DFT results

Compound; System; Functional; Remark; Result
a-O₆₂.₅Al₂₅Hf₁₂.₅; Al_Hf center, mean value for the sites sampled; HSE06; "this method missed its lab check; a learned potential made the glass; only 3 of 6 sites gave a value"; "vertical trap level above the valence band edge for q = 0 → -1 3.26 eV; vertical charge transition level below the CBM, charge 0 to -1 2.60 eV"
amorphous Al2O3; Mo on Al's site, mean over sites; HSE06; "this method missed its lab check; a learned potential made the glass; often inside a band"; "vertical trap level above the valence band edge for q = +2 → +3 -0.23 eV; vertical charge transition level below the CBM, charge +2 to +3 5.69 eV"